Simulation summary

Zn2PuBr8 [C2/m, #12] by r2SCAN+rVV10 shifted to the HSE06 gap -> calculated onset energy in excess of the band gap Eg 0.06 eV, E_onset (direct absorption, α = 10/μm) 1.42 eV, direct absorption coefficient at 589 nm 1.5 per μm, limiting efficiency of a 0.5-micrometre-thick solar cell based on the direct absorption spectrum 29.3 %